We ran r²SCAN+U on yttrium titanium oxide (YTiO3) (Cc) (temp. 600 K) and found that its lattice contribution to the thermal conductivity parallel to a is 2.6 W/m-K, its κph ∥ b is 2.4 W/m-K and its LTC along the c-axis is 3.6 W/m-K. When BaCu4TiO17P4 (P4212) is calculated with r²SCAN, the in-plane (ab) electron effective mass is 6.8 mₑ and the me* along c is 48 mₑ. We ran HSE06 on B4 MgSe and found that its calculated energy gap is 3.68 eV. Experiment gives MgSe (zincblende, F-43m) a band gap of 4.0 eV. We ran PBEsol on the La-Y-Cu compound LaYCu4 (F-43m) and found that its direction-averaged Drude plasma frequency is 4.015 eV, its orientationally averaged ρλ figure of merit is 9.500 10⁻¹⁶ Ω m², its Hill-averaged Poisson ratio is 0.367, its speed of sound (longitudinal, polycrystalline) is 3.974 km s⁻¹, its transverse elastic wave velocity in the polycrystal is 1.822 km s⁻¹ and its ΘD (elastic) is 237.6 K. When YbRbP4O12 (P21/c) is calculated with r²SCAN shifted to the HSE06 gap, the zero-frequency electronic refractive index is 1.55, the ε∞ is 2.40, the refractive index at 589 nm is 1.56, the long-wavelength birefringence is 0.011, the refractive-index anisotropy at 589 nm is 0.012 and the Abbe value is 110. When the Ta-Zn compound Ta4Zn3 (P6/mmm) is calculated with r²SCAN, the worst-axis ρ0λ is 21.1 ×10⁻¹⁶ Ω m². We ran PET-OMat-S (machine-learned potential) on the Fe-Co-Pt-Ni compound Fe2CoPtNi2 (P4mm) (-2.4% biaxial strain parallel to (110)) and found that its ΔE vs. the undeformed cell is 9.101 meV atom⁻¹ and its average in-plane stress (tensile positive) is -5.571 GPa. When Hf2ZrSSe5 (P3m1) (uniaxial strain ∥ [11-20]: -1.5%, transverse dimensions constant) is calculated with r²SCAN+rVV10, the lowest ω_opt(Γ) (< 0 if imaginary) is 18.44 1/cm. When bismuth vanadium oxide (Bi5V2O12) (C2) is calculated with r²SCAN+U, the ΔHf is -1.72 eV atom⁻¹. We ran HSE06 on C28H30N4O4 (P-1) and found that its calculated direct band gap is 3.54 eV and its calculated SOC-corrected band gap is 3.54 eV. We ran r²SCAN+U on sodium chromium fluoride (NaCrF4) (P21/c) (remark: without LO-TO splitting) and found that its top zone-centre optical mode is 629 1/cm. We ran r²SCAN on the Sc-Ru-Ga compound ScRuGa2 (P21/m) and found that its incompressibility is 127 GPa. When Ni3TiSb2P6O24 (R3) is calculated with r²SCAN+U, the incompressibility is 101 GPa.